DFT results

* orthorhombic Zr₃GeO (space group Cmcm): DFT-r2SCAN clean-limit λ_L (r2SCAN, SOC-corrected where applicable) 76 nm, clean-limit coherence length (r2SCAN, with any SOC correction) 3912 nm, r2SCAN λ⟨ω²⟩ with spin-orbit correction where applied 257 meV², logarithmic average phonon frequency ω_log in r2SCAN, including any spin-orbit correction 21.0 meV